Simulation summary

At the LDA level, bcc Mo shows a volume of the unit cell (2 atoms) of 30.32 Å³. According to r²SCAN+rVV10, SnPb4SeTe4 (R-3m) has a volume of the unit cell (hexagonal axes) of 977.1 Å³ and a number of atoms in the cell of 30.